Simulation summary

Ba2Sn (Pnma) by r2SCAN → energy separation ΔE to the next valence band 0.13 eV
Tl2BiInBr6 (R3) by r2SCAN+rVV10 → energy separation ΔE to the next valence band 1.10 eV
KPdPaTe3 (Cmcm) by r2SCAN+rVV10 → energy separation ΔE to the next valence band 0.07 eV
RbNa2LaBr6 (R3) by r2SCAN+rVV10 → energy separation ΔE to the next valence band 0.00 eV
BaGe6N8 (Imm2) by r2SCAN → energy separation ΔE to the next valence band 0.17 eV
LiYMgCl6 (P-31c) by r2SCAN → energy separation ΔE to the next valence band 0.04 eV
KV2O4(IO3)3 (Ima2) by r2SCAN → energy separation ΔE to the next valence band 0.00 eV
Li3ScF6 (P-3c1) by r2SCAN → energy separation ΔE to the next valence band 0.00 eV
scheelite-type YAsO4 (I41/a) by r2SCAN → energy separation ΔE to the next valence band 0.00 eV
Cs8HBr4Cl3 (R-3m) by r2SCAN+rVV10 → energy separation ΔE to the next valence band 1.72 eV
SrLaBi2S6 (P2_1/c) by r2SCAN+rVV10 → energy separation ΔE to the next valence band 0.00 eV
Na3Li3HgCl8 (R-3m) by r2SCAN → energy separation ΔE to the next valence band 0.00 eV
RbKPoSe4 (Cm) by r2SCAN+rVV10 → energy separation ΔE to the next valence band 0.65 eV
Ag10Ge3S11 (P-1) by r2SCAN → energy separation ΔE to the next valence band 0.00 eV
Pr2Ge2O7 (P1) by r2SCAN → energy separation ΔE to the next valence band 0.02 eV
C3H7NO2S (P2_1/c) by r2SCAN+rVV10 → energy separation ΔE to the next valence band 0.00 eV
SrAl4S7 (Pmn2_1) by r2SCAN → energy separation ΔE to the next valence band 0.00 eV
C10H4N2S6 (P-1) by r2SCAN+rVV10 → energy separation ΔE to the next valence band 0.19 eV
Rb2MoO2F4 (Cmc2_1) by r2SCAN → energy separation ΔE to the next valence band 0.00 eV
C7H5KO5S (P-1) by r2SCAN+rVV10 → energy separation ΔE to the next valence band 0.01 eV
alpha-KLuW2O8 by r2SCAN → energy separation ΔE to the next valence band 0.01 eV
Ca6N2Te3 (R-3c) by r2SCAN+rVV10 → energy separation ΔE to the next valence band 0.32 eV
AgSe3I (Pmna) by r2SCAN+rVV10 → energy separation ΔE to the next valence band 0.00 eV
CsRb2LaF6 (C2/m) by r2SCAN → energy separation ΔE to the next valence band 0.03 eV